Computed values

Task: estimate the DFT-r2SCAN result for intermetallic CaMgAu2Ga2 (space group P-3m1, No. 164).
Answer: ratio of absorption cross-section to particle volume for a small sphere suspended in water at wavelengths of 400 to 700 nm 21 μm²/μm³ and ratio of absorption cross-section to particle volume for a small sphere suspended in water at wavelengths of 700 to 1350 nm 3.7 μm²/μm³

Task: estimate the r2SCAN+rVV10 result for Sc3Sb2Te (space group P6_3/mmc, No. 194).
Answer: ratio of absorption cross-section to particle volume for a small sphere suspended in water at wavelengths of 400 to 700 nm 12 μm²/μm³ and ratio of absorption cross-section to particle volume for a small sphere suspended in water at wavelengths of 700 to 1350 nm 8.0 μm²/μm³

Q: What does DFT-r2SCAN give for Zr2GaBi3 (space group P-4m2)?
A: The ratio of absorption cross-section to particle volume for a small sphere suspended in water at wavelengths of 400 to 700 nm is 8.6 μm²/μm³ and the ratio of absorption cross-section to particle volume for a small sphere suspended in water at wavelengths of 700 to 1350 nm is 4.9 μm²/μm³.

Task: estimate the r2SCAN+rVV10 result for AsTe3 (space group Cmmm, No. 65).
Answer: ratio of absorption cross-section to particle volume for a small sphere suspended in water at wavelengths of 400 to 700 nm 2.9 μm²/μm³ and ratio of absorption cross-section to particle volume for a small sphere suspended in water at wavelengths of 700 to 1350 nm 0.42 μm²/μm³

Task: estimate the DFT-r2SCAN result for Sc3ZnN (scandium zinc nitride) (space group Pm-3m, No. 221).
Answer: ratio of absorption cross-section to particle volume for a small sphere suspended in water at wavelengths of 400 to 700 nm 16 μm²/μm³ and ratio of absorption cross-section to particle volume for a small sphere suspended in water at wavelengths of 700 to 1350 nm 4.5 μm²/μm³

Task: estimate the DFT-r2SCAN result for intermetallic Y3Ni3Al8 (space group C2/m, No. 12).
Answer: ratio of absorption cross-section to particle volume for a small sphere suspended in water at wavelengths of 400 to 700 nm 14 μm²/μm³ and ratio of absorption cross-section to particle volume for a small sphere suspended in water at wavelengths of 700 to 1350 nm 4.8 μm²/μm³

Q: What does r2SCAN+rVV10 give for BaAuAs (barium gold arsenide) (space group P6_3/mmc, No. 194)?
A: The ratio of absorption cross-section to particle volume for a small sphere suspended in water at wavelengths of 400 to 700 nm is 13 μm²/μm³ and the ratio of absorption cross-section to particle volume for a small sphere suspended in water at wavelengths of 700 to 1350 nm is 2.9 μm²/μm³.

Task: estimate the DFT-r2SCAN result for intermetallic Sr3Pd2Al4 (space group C2/m, No. 12).
Answer: ratio of absorption cross-section to particle volume for a small sphere suspended in water at wavelengths of 400 to 700 nm 30 μm²/μm³ and ratio of absorption cross-section to particle volume for a small sphere suspended in water at wavelengths of 700 to 1350 nm 5.1 μm²/μm³

Q: What does DFT-r2SCAN give for CoMn2S4 (cobalt manganese sulfide) (space group Fd-3m, No. 227)?
A: The ratio of absorption cross-section to particle volume for a small sphere suspended in water at wavelengths of 400 to 700 nm is 15 μm²/μm³ and the ratio of absorption cross-section to particle volume for a small sphere suspended in water at wavelengths of 700 to 1350 nm is 11 μm²/μm³.

Q: What does DFT-r2SCAN give for intermetallic CaCu2 (space group C2/m, No. 12)?
A: The ratio of absorption cross-section to particle volume for a small sphere suspended in water at wavelengths of 400 to 700 nm is 27 μm²/μm³ and the ratio of absorption cross-section to particle volume for a small sphere suspended in water at wavelengths of 700 to 1350 nm is 6.9 μm²/μm³.

Task: estimate the DFT-r2SCAN result for ZnSc5Se4 (zinc scandium selenide) (space group I4/m, No. 87).
Answer: ratio of absorption cross-section to particle volume for a small sphere suspended in water at wavelengths of 400 to 700 nm 28 μm²/μm³ and ratio of absorption cross-section to particle volume for a small sphere suspended in water at wavelengths of 700 to 1350 nm 8.0 μm²/μm³

Task: estimate the DFT-r2SCAN result for intermetallic HgCd2 (space group I4/mmm, No. 139).
Answer: ratio of absorption cross-section to particle volume for a small sphere suspended in water at wavelengths of 400 to 700 nm 7.3 μm²/μm³ and ratio of absorption cross-section to particle volume for a small sphere suspended in water at wavelengths of 700 to 1350 nm 2.6 μm²/μm³